Within r²SCAN+SOC, free holes in Cd5Te4Se in P3m1 (remark: The undoped crystal's own electrons and holes change the coefficient by 10 μV/K or more up to 10¹⁹ per cm³ at 900 K, and the second set's often at heavier doping and lower temperature too. Those values hang on the gap, and on giving electrons and holes the same relaxation time. r2SCAN usually makes a gap too narrow. HSE06 gives these bands a gap of 0.89 eV) is found to have a thermopower at 900 K for a doping level of 1e+18 cm⁻³ of 112 uV/K, a thermopower at 900 K for a doping level of 1e+19 cm⁻³ of 356 uV/K, a thermopower at 900 K for a doping level of 1e+20 cm⁻³ of 206 uV/K and a thermopower at 900 K for a doping level of 1e+21 cm⁻³ of 87 uV/K.
Within r²SCAN, elpasolite AlNaRb2F6 in Fm-3m is found to have a Rb RMS displacement per axis at 0 K of 0.047 angstrom, a Na RMS displacement per axis at 0 K of 0.063 angstrom, an Al RMS displacement per axis at 0 K of 0.046 angstrom and a F RMS displacement per axis at 0 K of 0.064 angstrom.
Within r²SCAN, dizirconium silicide (Zr2Si) in I4/mcm (+2.4% uniaxial strain along [110]) is found to have a length of lattice vector a of 6.694 angstrom, a lattice parameter c of 5.265 angstrom, a D_calc of 5.929 g cm⁻³, a mean distance to the closest neighbouring atom of 2.775 angstrom, a shortest Zr nearest-neighbour distance of 2.825 angstrom and a maximum distance from Zr to its first-shell neighbors of 3.618 angstrom. Experimentally, unstrained Zr2Si (Al2Cu type, I4/mcm) has a density of 6.04 g/cm³. Experimentally, unstrained Zr2Si (CuAl2 type, I4/mcm) has a = 6.568 Å.
Within r²SCAN, Ti9Sc8ZnN18 in P4/mmm is found to have a magnetic moment per atom of 0.00 μ_B/atom.
Within r²SCAN, BaGeAs2O8 in C2/m (+1% biaxial strain in the (001) plane, other dimensions held) is found to have a lowest zone-center optical phonon frequency (negative if imaginary) of 60.80 cm-1.
Zr8Pd3Ag in P4/mmm was studied in r²SCAN, where its elastic tensor component C11 equals 200 GPa, its elastic tensor component C12 equals 76.5 GPa, its elastic tensor component C13 equals 105 GPa, its elastic tensor component C33 equals 145 GPa, its elastic tensor component C44 equals 65.1 GPa and its elastic tensor component C66 equals 43.0 GPa.
Within r²SCAN+SOC, SnAl4Se7 in Pc is found to have an electronic band gap at the r2SCAN+SOC level of 2.77 eV.
Within r²SCAN, 189Os Mössbauer spectroscopy of OsSmBa2O6 in Fm-3m is found to have a δ(Os) relative to the ¹⁸⁹Ir source of -0.22 mm/s.
C15H20N2O in Cc was studied in r²SCAN+rVV10 shifted to the HSE06 gap, where its absorption threshold for vertical transitions at α = 1 μm⁻¹ equals 4.36 eV, its theoretical excess of the optical onset over the energy gap equals 0.03 eV, its absorption threshold for vertical transitions at α = 10 μm⁻¹ equals 4.38 eV, its direct optical absorption coefficient α at λ = 589 nm equals 0.00 per μm and its η_max of an ideal 0.5 μm thick solar cell (direct transitions only) equals 0.0 %.
SeOCl2 in P21/c was studied in r²SCAN+rVV10, where its theoretical minimum vertical gap between the valence and conduction bands equals 3.51 eV.
Within r²SCAN, Ti4Co4Ge7 in I4/mmm is found to have a reflectance at 450 nm of 44 %, a reflectance at 550 nm of 46 %, a reflectance at 633 nm of 47 % and a reflectance at 650 nm of 48 %.
Within r²SCAN, Al5Ag5Sr2 in Amm2 is found to have an unscreened Drude plasma energy of 3.12 eV, an unscreened plasma energy (minimum over polarisation directions) of 3.01 eV, a lowest plasmon frequency of 10.72 eV, a negative of the ratio of the real to the imaginary part of the permittivity at 633 nm of 0.10, an opaque-surface solar absorptance α_sol of 40 % and a daylight transmission at 10 nm thickness of 20 %.